First-principles data

When Tl2BeGeTe4 (I-42m) is calculated with r²SCAN+rVV10, the volume of the conventional unit cell (Z = 2) is 471.8 Å³. We ran HSE06 on WCo2 (Cmcm) and found that its volume of the conventional unit cell is 140.7 Å³ and its number of atoms in the cell is 12. When Pt2Ag (P-3m1) is calculated with MACE-MPA-0 (machine-learned potential), the volume of the conventional unit cell is 48.68 Å³, the number of atoms in the cell is 3 and the volume per atom is 16.23 Å³. We ran MACE-MPA-0 (machine-learned potential) on ZrTiPd (P4/nmm) and found that its volume of the conventional unit cell (6 atoms) is 108.9 Å³. We ran r²SCAN on Au4Ga (Cmmm) and found that its volume of the conventional unit cell is 184.2 Å³ and its number of formula units Z is 2. When GeTe2O6 (P21/c) is calculated with r²SCAN, the volume of the conventional unit cell (Z = 2) is 274.8 Å³. When ScBiSe3 (Cm) is calculated with SevenNet-0+D3(BJ) (machine-learned potential), the volume of the conventional unit cell (10 atoms) is 257.6 Å³. We ran HSE06 on Ta2GeC (P63/mmc) and found that its volume of the conventional unit cell (Z = 2) is 112.6 Å³.